DFT results

Q: What does r²SCAN+D4 give for CuNbCl6 (R3)?
A: The cell volume (hexagonal axes) is 589.4 Å³ and the number of atoms in the cell is 24.

Task: estimate the r²SCAN result for Y₃PdSi₂ (Pnma, orthorhombic).
Answer: cell volume (Z = 4) 550.6 Å³

Q: What does r²SCAN give for La₃Ni₆Zn₂ (Im-3m, cubic)?
A: The cell volume is 749.8 Å³ and the number of atoms in the cell is 44.

Task: estimate the r²SCAN result for ZnSnTa2O8 (P2).
Answer: cell volume 137.4 Å³ and number of atoms in the cell 12

Task: estimate the HSE result for CaZrO₃ (R-3c, rhombohedral).
Answer: cell volume (hexagonal axes, Z = 6) 394.0 Å³

Q: What does r²SCAN give for Sr₂YBiSe₅ (P-1, triclinic)?
A: The cell volume (Z = 2) is 565.7 Å³ and the volume per atom is 31.43 Å³.

Task: estimate the r²SCAN result for Al₃NPSb (P3m1, trigonal).
Answer: cell volume 116.2 Å³ and number of atoms in the cell 6

Task: estimate the GGA-PBE result for AuIn (Pm-3m, cubic).
Answer: cell volume 43.09 Å³ and number of formula units Z 1

Task: estimate the rMS-RPBEl result for Zr₃Te₂Se (R32, rhombohedral).
Answer: cell volume (hexagonal axes) 407.9 Å³, number of formula units Z 3 and volume per atom 22.66 Å³

Task: estimate the MEAM (force field) result for Fe (Fm-3m, cubic).
Answer: cell volume 47.09 Å³, number of atoms in the cell 4 and volume per atom 11.77 Å³

Task: estimate the HSE result for Zn8Se7S (F-43m).
Answer: cell volume 1455 Å³ and number of formula units Z 4

Task: estimate the PBEsol+D3(BJ) result for MgAl₈ (I4/mmm, tetragonal).
Answer: cell volume (Z = 2) 290.1 Å³

Task: estimate the r²SCAN+rVV10 result for CaSn₂Bi₂ (R-3m, rhombohedral).
Answer: cell volume (hexagonal axes, Z = 3) 479.1 Å³ and volume per atom 31.94 Å³

Q: What does r²SCAN give for Ti₃CuS (Cmcm, orthorhombic)?
A: The cell volume (20 atoms) is 311.0 Å³.

Q: What does MACE-MPA-0 (machine-learned potential) give for Ta₃W₂Mo₄ (P-3m1, trigonal)?
A: The cell volume (9 atoms) is 148.5 Å³ and the volume per atom is 16.50 Å³.

Q: What does r²SCAN give for NaRbS (P4₂/mmc, tetragonal)?
A: The cell volume is 195.3 Å³ and the number of formula units Z is 2.

Task: estimate the r²SCAN result for Ba₃In₂Sn₇ (R-3m, rhombohedral).
Answer: cell volume (hexagonal axes, Z = 3) 1153 Å³

Q: What does MACE-MPA-0 (machine-learned potential) give for CuZn₂O₃ (P6₃mc, hexagonal)?
A: The cell volume (Z = 2) is 146.6 Å³ and the volume per atom is 12.22 Å³.

Q: What does GGA-PBEsol give for InSc2AlO6 (R3)?
A: The cell volume (hexagonal axes) is 329.9 Å³ and the number of formula units Z is 3.

Task: estimate the r²SCAN result for NASICON-type NaZr₂(AsO₄)₃.
Answer: cell volume (hexagonal axes) 1692 Å³ and number of formula units Z 6

Task: estimate the PET-OMAD-S (machine-learned potential) result for NaBiSSe (R3m, rhombohedral).
Answer: cell volume (hexagonal axes, 12 atoms) 299.2 Å³ and volume per atom 24.93 Å³

Q: What does RPBE give for shandite Co₃Sn₂S₂?
A: The cell volume (hexagonal axes, Z = 3) is 341.0 Å³.

Q: What does MACE-MPA-0 (machine-learned potential) give for Cs₂AgTaS₄ (Fddd, orthorhombic)?
A: The cell volume (Z = 8) is 2208 Å³ and the volume per atom is 34.50 Å³.

Q: What does r²SCAN give for Zr3Nb3C4 (P3m1)?
A: The cell volume is 145.6 Å³ and the number of formula units Z is 1.

Q: What does SevenNet-l3i5 (machine-learned potential) give for SnPbSeTe (P4/mmm, tetragonal)?
A: The cell volume is 127.0 Å³ and the number of atoms in the cell is 4.

Task: estimate the PET-OMat-S (machine-learned potential) result for SrZn₂N₂ (P-3m1, trigonal).
Answer: cell volume (Z = 1) 69.28 Å³

Q: What does GGA-PBEsol give for ordered Mg₀.₁₂₅Cd₀.₅Hg₀.₃₇₅S (P3m1, trigonal)?
A: The cell volume is 394.9 Å³ and the number of atoms in the cell is 16.

Q: What does r²SCAN give for V₆SiC₄ (Cmcm, orthorhombic)?
A: The cell volume (44 atoms) is 447.0 Å³.

Q: What does r²SCAN+rVV10 give for ordered Cs₀.₅K₀.₅InF₃ (Pc, monoclinic)?
A: The cell volume (20 atoms) is 384.2 Å³ and the volume per atom is 19.21 Å³.

Task: estimate the SevenNet-0 (machine-learned potential) result for ordered In₀.₈Ga₀.₂P₀.₆Sb₀.₄ (R3m, rhombohedral).
Answer: cell volume (hexagonal axes, 30 atoms) 871.1 Å³

Task: estimate the HSE result for Gd₃ZrO₅N (Cmc2₁, orthorhombic).
Answer: cell volume 579.6 Å³, number of formula units Z 4 and volume per atom 14.49 Å³

Task: estimate the DFT-LDA result for Cu3AgIn (Cm).
Answer: cell volume (Z = 2) 139.8 Å³